Computed values

crystal  space group  system  method  remark  result
MnIn2O5  Pnma  -  r2SCAN+U  -  valence-band separation E_v1 − E_v2 within the VBM spin channel 0.00 eV
CuHg2GaS4  I-4  antisite Cu on the Ga sublattice (Cu_Ga), in the growth that favours it most  r2SCAN with HSE06 band edges  further charges may be stable  charge-state -1 formation energy (E_F at the VB maximum) 1.06 eV; charge-state -2 formation energy (E_F at the VB maximum) 2.15 eV
CaAl12Si4O27  P-3  -  diffusion Monte Carlo on cohesion (with LDA's fixed nodes, against r2SCAN+rVV10)  -  diffusion Monte Carlo correction to the cohesive energy -0.12 eV/atom
Mn3GeBr8  R-3m  -  r2SCAN+U+rVV10 shifted to the HSE06 gap  -  long-wavelength index of refraction 2.08; high-frequency dielectric constant 4.32; refractive index n (λ = 589 nm) 2.15; long-wavelength Δn 0.072; birefringence at 589 nm 0.086; Abbe no. 19
RbNdTe2  R-3m  p-type carriers  r2SCAN+SOC  -  Seebeck coefficient (1e+18 cm⁻³ doping, 300 K) 402 μV/K; Seebeck coefficient (1e+19 cm⁻³ doping, 300 K) 214 μV/K; Seebeck coefficient (1e+20 cm⁻³ doping, 300 K) 79 μV/K; Seebeck coefficient (1e+21 cm⁻³ doping, 300 K) 26 μV/K
Si2ON2  Cmc21  interstitial Si  r2SCAN with HSE06 band edges  -  zero-phonon line for hole capture in charge state 0 3.90 eV; structural relaxation energy after a defect of charge 0 captures a hole 1.55 eV; ⟨ħω⟩ (h⁺ capture, initial q = 0) 58 meV; lower limit of the Huang-Rhys parameter for hole capture at q = 0 26.8; classical barrier for nonradiative hole capture in charge state 0 0.88 eV; photoluminescence peak energy for radiative recombination of a valence-band hole with the defect in charge state 0 2.34 eV
PrMg(110)/La2O2Se(0001) junction, fit 4  -  -  r2SCAN+rVV10  -  shortest film–substrate distance 2.09 Å; dipole potential step across the interface 1.28 eV
Ga3AlN2P2  P3m1  -  DFT-r2SCAN  -  cell parameter a 3.526 Å; unit-cell parameter c 11.54 Å
Sc2Pd8As  P4/mmm  -  DFT-r2SCAN  -  shear modulus G 64.2 GPa; E-modulus 170 GPa; lateral contraction ratio ν 0.32; crystal density 9.67 g/cm³; incompressibility K 161 GPa; universal anisotropic index 0.23
ScNiCuIn  F-43m  -  DFT-r2SCAN  -  free-carrier plasma energy without interband screening 4.78 eV; position of the lowest plasmon resonance 13.19 eV; −ε_1/ε_2 at 633 nm 0.56; opaque-surface solar absorptance α_sol 42 %; T_lum (film thickness 10 nm) 40 %; average interband ε₂ between 800 and 2500 nm 31
Mg4MnSe5  Cm  -  r2SCAN+rVV10  -  elastic stiffness constant C46 5.8 GPa
KNaTe  Pnma  -  r2SCAN+rVV10  -  convex hull distance ΔE_hull 0.0 meV per atom; cohesive energy (E_coh) 2.73 eV/atom; crystal density 3.16 g/cm³; formation enthalpy with spin-orbit coupling -1.201 eV/atom
SrBrCl  F-43m  -  DFT-HSE06  -  calculated energy gap 5.90 eV
Zr2TiN  Immm  -  DFT (LDA)  doubtful: it includes the strain energy of another functional's geometry  E_f -1.17 eV/atom
Ba5Mn3O12Cl  P63/m  -  r2SCAN+U  -  V_zz at the Mn nucleus -0.88 ×10²¹ V/m²; EFG asymmetry (Mn) 0.28; modulus of the manganese nuclear quadrupole coupling e²Qq/h 7.06 MHz; Mn NQR frequency ν_NQR (highest line) 2.09 MHz; V_zz at the Cl nucleus 2.44 ×10²¹ V/m²; EFG asymmetry (Cl) 0.00
ordered Ba1.5Sr0.5Sn  Ibam  p-type carriers  HSE06+SOC  -  (PF/τ)_max (300 K) 4.1 ×10¹⁰ W/(m K² s); (PF/τ)_max (600 K) 13 ×10¹⁰ W/(m K² s); (PF/τ)_max (900 K) 21 ×10¹⁰ W/(m K² s)